Computed values

K2AgCl4 (space group P4/mmm) / r2SCAN+rVV10 / electron effective mass in the ab plane 5.0 m_e
Ge2 La6 Ru1 S14 (space group #143) / r²SCAN / electron effective mass in the ab plane 2.4 m_e / electron effective mass along c 0.88 m_e
Er1 Mo1 Na1 O8 W1 (space group #82) / r²SCAN / electron effective mass in the ab plane 1.8 m_e
Hg1 Se4 Si1 Tl2 (space group #121) / r2SCAN+rVV10 / electron effective mass in the ab plane 0.69 m_e / electron effective mass along c 0.34 m_e
K3Na3VCl8 (space group R-3m) / r2SCAN+U+rVV10 / electron effective mass in the ab plane 1.7 m_e / electron effective mass along c 1.8 m_e
H7 N2 O4 P1 Zn1 (space group #14) / r2SCAN+rVV10 / electron effective mass at 6° from [10−1] 0.47 m_e / electron effective mass along b 0.48 m_e / CB effective mass me* at 24° from the a* direction 0.49 m_e
CaSeO4·2H2O (space group #15) / r2SCAN+rVV10 / electron effective mass at 2° from [10−1] 0.56 m_e / electron effective mass along b 0.67 m_e / electron effective mass at 10° from [101] 0.71 m_e
Ce1 Mn1 Na2 Se4 (space group #10) / r²SCAN / electron effective mass along b 8.6 m_e
SrRhF5 (space group P21/c) / r²SCAN / CB effective mass me* at 27° from the a* direction 4.0 m_e / electron effective mass along b 7.7 m_e / electron effective mass at 3° from [10−1] 19 m_e
Ba2 O9 Ti5 (space group #25) / r2SCAN+U / electron effective mass along b 0.69 m_e / electron effective mass along a 1.3 m_e / electron effective mass along c 1.4 m_e
Co1 F6 In1 Rb1 (space group #15) / r2SCAN+U / CB effective mass me* at 4° from the a* direction 0.57 m_e / effective electron mass at 4° to the c direction 0.64 m_e / electron effective mass along b 0.65 m_e
As1 Na1 Zn1 (space group #129) / r²SCAN / electron effective mass in the ab plane 0.17 m_e / electron effective mass along c 5.5 m_e
CuNiAlF6 (space group P-31c) / r2SCAN+U / electron effective mass in the ab plane 35 m_e
Nd2 O12 S3 (space group #15) / r²SCAN / electron effective mass along b 1.1 m_e / electron effective mass at 22° from [101] 4.3 m_e / effective electron mass at 24° to the c direction 8.4 m_e
Ba4CaH10 (space group R-3m) / r²SCAN / electron effective mass in the ab plane 0.54 m_e / electron effective mass along c 0.71 m_e
Nb2 O9 Sr4 (space group #71) / r²SCAN / electron effective mass along b 0.60 m_e / electron effective mass along c 1.9 m_e / electron effective mass along a 2.0 m_e